Simulation summary

O4TeZn [No. 13] by DFT (r2SCAN) → ΔE_hull 0.0 meV/atom, cohesive energy (E_coh) 3.77 eV/atom, mass density 6.38 g cm⁻³, E_form (SOC) -1.240 eV/atom
RbS2IO8 [C2/m] by DFT (r2SCAN) → ΔE_hull 0.0 meV/atom, cohesive energy (E_coh) 3.83 eV/atom, mass density 3.11 g cm⁻³, E_form (SOC) -1.281 eV/atom
BiBr8Hg2Tl [No. 2] by r2SCAN+rVV10 → ΔE_hull 54 meV/atom, cohesive energy (E_coh) 2.18 eV/atom, mass density 5.96 g cm⁻³, E_form (SOC) -0.612 eV/atom
Ag2Hg2S6U [No. 12] by r2SCAN+rVV10 → ΔE_hull 93 meV/atom, cohesive energy (E_coh) 3.47 eV/atom, mass density 6.82 g cm⁻³, E_form (SOC) -0.553 eV/atom
Cd2GaLiO4 [No. 82] by DFT (r2SCAN) → ΔE_hull 64 meV/atom, cohesive energy (E_coh) 3.91 eV/atom, mass density 5.74 g cm⁻³
F6PaTl [No. 166] by DFT (r2SCAN) → ΔE_hull 62 meV/atom, cohesive energy (E_coh) 5.24 eV/atom, mass density 6.10 g cm⁻³, E_form (SOC) -3.518 eV/atom
C16H9MnO6 [No. 2] by r2SCAN+rVV10 → ΔE_hull 278 meV/atom, cohesive energy (E_coh) 5.50 eV/atom, mass density 1.73 g cm⁻³
O7Pr2Sc2Sr [No. 139] by DFT (r2SCAN) (remark: 4f levels left out) → ΔE_hull 49 meV/atom, mass density 5.63 g cm⁻³
RbY(TeO3)2 [Pnma] by DFT (r2SCAN) → ΔE_hull 0.0 meV/atom, cohesive energy (E_coh) 4.68 eV/atom, mass density 4.80 g cm⁻³, E_form (SOC) -2.027 eV/atom
C7H4O2ClF [No. 2] by r2SCAN+rVV10 → ΔE_hull 231 meV/atom, cohesive energy (E_coh) 5.20 eV/atom, mass density 1.84 g cm⁻³
Mg30MnO32V [No. 123] by r2SCAN+U → ΔE_hull 10 meV/atom, mass density 3.72 g cm⁻³
Ba3Ca2O12SrW2 [No. 1] by DFT (r2SCAN) → ΔE_hull 8 meV/atom, cohesive energy (E_coh) 6.17 eV/atom, mass density 6.48 g cm⁻³, E_form (SOC) -3.056 eV/atom